Computed values

self-consistent phonons (a learned potential corrected by PBEsol, on DFT's structure as the potential relaxed it when warm) predicts that RaBa2O2Te (Immm) (temperature: 1200) has a lowest static frequency in the superlattice at 1200 K by SCPH in a potential corrected to PBEsol of 6 cm⁻¹, a static frequency of the softest mode that doubles the cell at 1200 K by SCPH in a potential corrected to PBEsol of 25 cm⁻¹, a static frequency of the lowest optical mode at Γ at 1200 K by SCPH in a potential corrected to PBEsol of 38 cm⁻¹, a static frequency of the lowest optical mode at Γ, if it's polar, at 1200 K by SCPH in a potential corrected to PBEsol of 38 cm⁻¹, an anharmonicity σ at 1200 K by SCPH as relaxed by a learned potential corrected to PBEsol of 0.59 and a volume at 1200 K by SCPH in a potential corrected to PBEsol of 30.06 Å³ per atom.